Calculated properties

1. La2O3 in R-3c, temp. 600 K: r2SCAN meta-GGA frequency below which heat is carried in 100 nm grains (50%) 61 cm-1, frequency below which heat is carried in 100 nm grains (90%) 160 cm-1
2. YSnO2N in P63cm: r2SCAN meta-GGA bulk modulus 171 GPa
3. glassy Si-N-O (40 at.% N and 20 at.% O, balance Si), nitrogen-site chlorine, average over sites: HSE06 hybrid DFT (remark: this method failed its lab check in oxides; a learned potential made the glass; only 2 of 6 sites gave a value) effective correlation energy U (charge +1) -1.34 eV, effective correlation energy U (charge 0) 2.43 eV
4. CsMoO2(NO3)3 in C2: r2SCAN meta-GGA energy of formation -0.93 eV per atom
5. AgCuAl2Te4 in I-4, mobile electrons: r2SCAN with spin–orbit coupling highest power factor over relaxation time (300 K) 17 ×10¹⁰ W/(m K² s), highest power factor over relaxation time (600 K) 48 ×10¹⁰ W/(m K² s), highest power factor over relaxation time (900 K) 74 ×10¹⁰ W/(m K² s)
6. Fe4Sb5O13 in P-1: DFT (PBEsol) (remark: not the ground state) largest spin moment on one atom 3.823 μB
7. CuPdF4 in P21/c: r2SCAN+U net moment 0.17 μB per atom
8. rutile SnO2 in P42/mnm, diffusion of interstitial platinum, charge state +2: r2SCAN meta-GGA migration barrier (along [0 0 1]) 1.14 eV, upper bound on the migration barrier (in all three dimensions) 1.56 eV
9. Pt3Cu4Au2 in C2/m: r2SCAN meta-GGA states at Fermi level with spin-orbit coupling 0.38 per eV per atom
10. BaZnOS in Cmcm: r2SCAN meta-GGA shear modulus 39.4 GPa, Young's modulus 98.8 GPa, Poisson ratio 0.25, density 5.33 g/cm³, hydrostatic bulk modulus 66.5 GPa, universal anisotropy index 0.55
11. MAX-phase Zr2GaC, (10-10) slab: r2SCAN meta-GGA adsorption energy of H by r2SCAN -0.89 eV
12. RbK2Cu3Cl6 in C2/m: DFT (PBEsol) mean electron mass 0.62 electron masses
13. Sr2Bi2O2S3 in C2/m: r2SCAN meta-GGA mean longitudinal polar phonon 32 meV
14. GeO2 in P3121, Mg migration by the interstitial mechanism, α-quartz, charge +2: HSE06 hybrid DFT migration barrier (along [0 0 1]) 0.14 eV
15. Ca2LaNbO6 in Pc, lanthanum monovacancy: r2SCAN with HSE06 band edges unpaired electrons (charge +2) 1, unpaired electrons (charge +1) 0.00, unpaired electrons (charge 0) 1, unpaired electrons (charge -1) 0.00, unpaired electrons (charge -3) 0.00
16. LaNiIrO6 in P312, O 1s core electrons: HSE06 hybrid DFT binding energy from the valence band top 526.56 eV
17. hexagonal Tm (10-10) deposited on rock-salt KF (100): r2SCAN+rVV10 with HSE06 band edges (remark: this method failed a lab check: a barrier's change between two metals on one substrate; 4f levels left out) electron barrier 0.292 eV, hole barrier 8.11 eV
18. Y3AgAl3Ge2 in P-62m, (10-10) slab, d_slab = 6.0 Å: HSE06 hybrid DFT computed band gap 0.00 eV
19. C10H11NO4 in P-1: r2SCAN+rVV10 shifted to the HSE06 gap refractive index at long wavelengths 1.76, electronic permittivity 3.10, refractive index at 589 nm 1.82, birefringence at long wavelengths 0.448, birefringence at 589 nm 0.544, Abbe number 15
20. YFeTeO6 in P-31c: r2SCAN+U hole mass (in the ab plane) 7.0 m_e, hole mass (along c) 17 m_e
21. SrBi2O6 in P-31m, hydrogen in an interstitial position, assuming phase equilibrium with the bulk decomposition products: r2SCAN with HSE06 band edges (remark: further charges may be stable) formation energy with Fermi level at valence band top (charge +1) -1.96 eV
22. TlMg4Mn6O15 in R32: HSE06 hybrid DFT computed band gap 2.28 eV
23. Mg4Sn3S7 in Imm2: r2SCAN meta-GGA mean electron mass 0.55 electron masses
24. BaSrZr2O6 in Cmmm: r2SCAN meta-GGA mean electron mass 0.55 electron masses